Task: estimate the PBE+D3(BJ) result for cubic Rb (rubidium) [Fm-3m].
Answer: unit cell volume (4 atoms) 343.0 Å³ and volume per atom 85.74 Å³

Q: What does PET-OMAD-S (machine-learned potential) give for cubic LaI3 (lanthanum iodide) [Fm-3m]?
A: The unit-cell volume is 545.6 Å³ and the number of atoms in the cell is 16.

Q: What does B3LYP give for LaCuOTe [P4/nmm]?
A: The unit-cell volume is 173.7 Å³ and the number of atoms in the cell is 8.

Task: estimate the r2SCAN+U result for Na6MnCl8 [Fm-3m].
Answer: unit cell volume (Z = 4) 1394 Å³

Task: estimate the GFN1-xTB (tight binding) result for zinc-blende SiGe [F-43m].
Answer: cell volume V (8 atoms) 185.2 Å³

Task: estimate the r2SCAN result for trigonal CrTi5Se6 [P-31m] (remark: doubtful: it relaxed to a cell whose proportions differ from the given one's by over 8%).
Answer: cell volume V (Z = 1) 219.7 Å³

Task: estimate the rVV10 result for GdAuSTe [R-3m].
Answer: cell volume (hexagonal axes) 670.3 Å³, number of formula units Z 6 and volume per atom 27.93 Å³

Q: What does r2SCAN give for cubic CrMoV2 [Fm-3m]?
A: The conventional cell volume (16 atoms) is 212.3 Å³ and the volume per atom is 13.27 Å³.